At the DFT (PBEsol) level, Ti2CN in Imma, orthorhombic shows a unit cell volume of 306.6 Å³ and a number of formula units Z of 8.

At the r2SCAN+rVV10 level, Cu2Al2Te3Se in C2, monoclinic shows a unit cell volume of 408.8 Å³ and a number of formula units Z of 2.

At the DFT (r2SCAN) level, Ti6Cr7 intermetallic in R-3m, rhombohedral shows a unit cell volume (hexagonal axes, 39 atoms) of 539.8 Å³ and a volume per atom of 13.84 Å³.

At the DFT (r2SCAN) level, L12 Ag3In shows a unit cell volume of 73.36 Å³ and a number of atoms in the cell of 4.

At the DFT (r2SCAN) level, the palladium gold boride Pd4AuB in C2/m, monoclinic shows a unit cell volume of 171.5 Å³ and a number of formula units Z of 2.

According to DFT (r2SCAN), NaSc(SeO3)2 in Pnma, orthorhombic has a unit cell volume (Z = 4) of 573.2 Å³ and a volume per atom of 14.33 Å³.

According to DFT (r2SCAN), the tungsten molybdenum iron phosphide WMo2Fe2P5 in P-6m2, hexagonal has a unit cell volume (10 atoms) of 136.3 Å³.

At the DFT (r2SCAN) level, Ca2Au3Ga4Ge in P-4m2 shows a unit cell volume (Z = 1) of 201.4 Å³ and a volume per atom of 20.14 Å³.

At the rev-vdW-DF2 level, Pd2Te in P63/mmc shows a unit cell volume (6 atoms) of 120.7 Å³.

At the DFT (r2SCAN) level, beta-diniobium nitride in P-31m, trigonal shows a unit cell volume of 121.2 Å³ and a number of atoms in the cell of 9.

At the PET-OMAD-S (machine-learned potential) level, TaIrCu intermetallic in Cmcm, orthorhombic shows a unit cell volume (12 atoms) of 178.4 Å³.

At the SevenNet-0 (machine-learned potential) level, titanium orthosilicate (TiSiO4) in Cmmm, orthorhombic shows a unit cell volume (12 atoms) of 111.9 Å³.

At the PET-OMat-S (machine-learned potential) level, Mn2PtPd5 intermetallic in P4/mmm, tetragonal shows a unit cell volume of 120.4 Å³ and a number of formula units Z of 1.

According to DFT (r2SCAN), Rb2LiAgThO4 in Cm, monoclinic has a unit cell volume (18 atoms) of 318.2 Å³.

According to DFT (PBE), Si3Ge5 in Pm, monoclinic has a unit cell volume of 359.7 Å³ and a number of formula units Z of 2.

At the DFT (PBEsol) level, Cu4Al intermetallic in P213, cubic shows a unit cell volume (Z = 4) of 242.0 Å³.